Simulation summary

| crystal | space group | method | remark | K/μ | longitudinal wave velocity [km s⁻¹] | speed of sound (transverse waves) [km s⁻¹] | Debye velocity [km s⁻¹] | Debye temperature T$_D$ [K] | minimal lattice thermal conductivity (k$_{min}$) [W/m·K] |
|---|---|---|---|---|---|---|---|---|---|
| F$_6$K$_2$NaTl | #225 | r2SCAN meta-GGA | - | 2.06 | 4.11 | 2.23 | 2.49 | 292 | 0.74 |
| Zr2InGa2 | P4/mbm | r2SCAN meta-GGA | metallic, and in good metals electrons carry most of the heat | 1.56 | 5.32 | 3.13 | 3.47 | 384 | 0.89 |
| Mn$_2$O$_{24}$P$_6$Ti$_3$W | #146 | r2SCAN+U | - | 2.36 | 7.42 | 3.86 | 4.32 | 552 | 1.6 |
| Mg$_5$Y | #123 | r2SCAN meta-GGA | metallic, and in good metals electrons carry most of the heat | 1.55 | 5.60 | 3.30 | 3.66 | 377 | 0.81 |
| Ca$_3$RhSi$_3$ | #63 | r2SCAN meta-GGA | metallic, and in good metals electrons carry most of the heat | 1.58 | 6.26 | 3.67 | 4.07 | 439 | 0.99 |
| AgGaSnTe$_4$ | #82 | r2SCAN+rVV10 | - | 1.98 | 2.96 | 1.62 | 1.81 | 168 | 0.34 |
| FeScZr$_2$ | #71 | r2SCAN meta-GGA | metallic, and in good metals electrons carry most of the heat | 1.78 | 5.15 | 2.92 | 3.24 | 356 | 0.83 |
| FeHP$_2$O$_7$ (iron(III) hydrogen pyrophosphate) | #14 | r2SCAN+U | - | 0.91 | 5.25 | 3.50 | 3.83 | 508 | 1.4 |
| PdRh$_3$Te$_8$ | #12 | r2SCAN+rVV10 | metallic, and in good metals electrons carry most of the heat | 2.33 | 3.36 | 1.75 | 1.96 | 202 | 0.46 |
| As$_2$Mn | #58 | r2SCAN meta-GGA | metallic, and in good metals electrons carry most of the heat | 1.48 | 4.71 | 2.81 | 3.11 | 350 | 0.82 |
| W3RhB3 | Cmcm | r2SCAN meta-GGA | metallic, and in good metals electrons carry most of the heat | 1.86 | 6.29 | 3.52 | 3.92 | 526 | 1.5 |
| ordered RuGa$_{0.2}$Al$_{0.8}$ | #123 | r2SCAN meta-GGA | metallic, and in good metals electrons carry most of the heat | 1.94 | 6.65 | 3.68 | 4.10 | 515 | 1.4 |